formula & symmetry & system & method & remark & result \\
\hline
PtCrPaO6 & P-31c & - & r²SCAN & - & magnitude of e²qQ/h at the O site 8.09 MHz; highest-frequency O NQR line 2.32 MHz \\
Sr3B2S6 & C2/c & La_Sr center, site 8f at 0.16 0.49 0.59, in the growth that favours it most & r2SCAN with HSE06 band edges & further charges may be stable & defect formation energy with E_F halfway between the VBM and CBM 0.50 eV \\
YSiF7 & P21 & - & r²SCAN & signs depend on the cell's orientation & SHG coefficient d22 -0.35 pm/V; SHG coefficient d16 0.11 pm/V; SHG coefficient d14 0.10 pm/V; SHG coefficient d23 0.05 pm/V \\
NbMoSSe3 & P3m1 & - & rVV10 & without LO-TO splitting & highest Γ-point phonon frequency 392 cm⁻¹ \\